Calculations on tetragonal In₅AgCu (space group I4mm) with HISS yield a density of states within about 0.2 eV of the Fermi level of 0.355 states/eV per atom.

With r2SCAN meta-GGA, we obtain for monoclinic Pd₈BBi₂ (space group C2/m) a states at the Fermi level per eV per atom of its element (Pd 4d) of 0.27, a states at the Fermi level per eV per atom of its element (B 2p) of 0.14, a states at the Fermi level per eV per atom of its element (Bi 6s) of 0.079 and a states at the Fermi level per eV per atom of its element (Bi 6p) of 0.50.

Calculations on an Al_C center in rhombohedral aluminum carbide (space group R3̄m) (at (0, 0, 0), Wyckoff 3a) with r2SCAN with HSE06 band edges (remark: further charges may be stable) yield a unpaired electrons (charge +3) of 0.00, a unpaired electrons (charge +1) of 0.00, a unpaired electrons (charge 0) of 1 and a unpaired electrons (charge -1) of 0.00.

Calculations on monoclinic C₆H₄CuN₂O₁₀ (space group C2/c) with r2SCAN+U+rVV10 yield a magnetisation of 0.053 T.

With r2SCAN meta-GGA, we obtain for Y3Ir2Ge2 (space group Pbcm) a magnetisation of 0.051 T and a spin polarisation at Fermi level of 12 %.

With r2SCAN+rVV10, we obtain for monoclinic Cs₃SbAt (space group C2/m) a volume of 54.5 Å³ per atom.

Calculations on MnCu6Ga (space group P-6m2) with r2SCAN meta-GGA yield an elastic constant (C11) of 211 GPa, an elastic constant (C12) of 137 GPa, an elastic constant (C13) of 83.1 GPa, an elastic constant (C33) of 263 GPa and an elastic constant (C44) of 37.9 GPa.

Calculations on trigonal CsScSnI₆ (space group P312) with r2SCAN+rVV10 yield an electron mass (in the ab plane) of 18 m_e and an electron mass (along c) of 36 m_e.

Calculations on a neutral Al_In center in monoclinic ordered In₀.₂₅Al₀.₇₅N (space group P2₁) (32-atom supercell, elemental reference states) with DFT (PBEsol) yield a formation energy of -2.85 eV.

With r2SCAN+U, we obtain for monoclinic Na₂CoV₂O₄F₆·2H₂O (space group P2₁/c) a field gradient Vzz (Na) of 0.86 ×10²¹ V/m², a field gradient's asymmetry (Na) of 0.11, a quadrupole coupling size (Na) of 2.17 MHz, a highest NQR line (Na) of 1.09 MHz, a field gradient Vzz (Co) of 8.79 ×10²¹ V/m² and a field gradient's asymmetry (Co) of 0.88.

With r2SCAN meta-GGA, we obtain for hexagonal NiNb₃Se₆ (space group P6₃22) a field gradient Vzz (Ni) of -0.61 ×10²¹ V/m², a field gradient's asymmetry (Ni) of 0.00, a quadrupole coupling size (Ni) of 2.38 MHz, a highest NQR line (Ni) of 1.19 MHz, a field gradient Vzz (Se) of 8.69 ×10²¹ V/m² and a field gradient's asymmetry (Se) of 0.42.

Calculations on orthorhombic SrAs₂ (space group Imma) with r2SCAN+rVV10 yield a nearest neighbours (As–As) of 2.47 Å and a nearest neighbours (Sr–As) of 3.27 Å.

With r2SCAN+rVV10, we obtain for hexagonal Th₇Te₁₂ (space group P6̄) a shear modulus of 34.0 GPa, a Young's modulus of 88.6 GPa, a Poisson ratio of 0.30, a density of 8.86 g/cm³, a hydrostatic bulk modulus of 75.2 GPa and a universal anisotropy index of 0.48.

With HSE06 + spin-orbit coupling, we obtain for electrons in Nb2FePdSn2 (space group I-42d) a highest power factor over relaxation time (with a coefficient of at least 100 microvolt per K, 600 K) of 24 ×10¹⁰ W/(m K² s).

With r2SCAN meta-GGA, we obtain for tetragonal Nb₄Zn₅ (space group I4/mmm) a mean interband ε2 from 800 to 2500 nm of 34.

Calculations on monoclinic MnGeSe₄ (space group P2/m) with r2SCAN+rVV10 yield a log moment slope with log volume of 0.34 and a hydrostatic bulk modulus of 25.0 GPa.

With r2SCAN+rVV10, we obtain for cubic AcAs (space group Fm3̄m) a volume of 33.0 Å³ per atom.

Calculations on monoclinic Fe₃Co₂Pt₄ (space group C2/m) with r2SCAN meta-GGA yield a formation energy of -0.26 eV per atom.

With r2SCAN meta-GGA, we obtain for orthorhombic BaAu₂Ga (space group Pmmn) a field gradient Vzz (Ba) of -7.56 ×10²¹ V/m², a field gradient's asymmetry (Ba) of 0.04, a quadrupole coupling size (Ba) of 43.1 MHz, a highest NQR line (Ba) of 21.6 MHz, a field gradient Vzz (Ga) of -1.76 ×10²¹ V/m² and a field gradient's asymmetry (Ga) of 0.96.

Calculations on triclinic RbMnP₂Se₇ (space group P1) with r2SCAN+rVV10 yield a nearest neighbours (P–Se) of 2.17 Å, a nearest neighbours (Mn–Se) of 2.52 Å and a nearest neighbours (Rb–Se) of 3.50 Å.

With r2SCAN meta-GGA, we obtain for hexagonal Ni₂SbTe (space group P6̄m2) an absorption of a small sphere in water (400 to 700 nm) of 22 μm²/μm³ and an absorption of a small sphere in water (700 to 1350 nm) of 4.2 μm²/μm³.

Calculations on monoclinic Ta₂Ga₃ (space group C2/m) with r2SCAN meta-GGA yield a bulk modulus of 151 GPa.

With r2SCAN+U, we obtain for BaCo3O6 (space group C2/m) a nearest neighbours (Co–O) of 1.87 Å and a nearest neighbours (Ba–O) of 2.64 Å.

With the study of doping limits (r2SCAN, against HSE06's band edges), we obtain for tetragonal Al₂GeS (space group I4̄2d) a n-type doping limit below the conduction-band bottom of 0.075 eV and a p-type doping limit above the valence-band top of 0.33 eV.